Pb3Te2Br2 (C2/m) by r2SCAN meta-GGA -> unit cell volume 536.3 Å³, number of formula units Z 2